DFT results

Q: What does r2SCAN give for Al₁₆Ir₇Mg₆ in Fm3̄m?
A: The DOS at the Fermi level is 0.40 per eV per atom.

Task: estimate the r2SCAN result for AgGa₄La₂Zn₃ in P4̄m2.
Answer: DOS at the Fermi level 0.34 per eV per atom

Q: What does r2SCAN give for AlAu₄Ga in P2₁/c?
A: The DOS at the Fermi level is 0.29 per eV per atom.

Q: What does r2SCAN give for As₃PSc₄ in Cmmm?
A: The DOS at the Fermi level is 0.11 per eV per atom.